Computed values

With MS1, we obtain for MnCo3Al2 in P-3m1 (-1.5% uniaxial strain along [0001]) a density of states N(E) averaged over approximately E_F ± 0.4 eV of 0.398 states/eV per atom, a spin polarization ratio near the Fermi energy of 59.89 % and a largest on-site spin moment of 2.849 Bohr magnetons. With HSE06, we obtain for vanadium substituting for titanium (3-fold site) in W4Ti4C5 in #160 (1 in every 8 substituted) a density of states N(E) averaged over approximately E_F ± 0.4 eV of 0.339 states/eV per atom.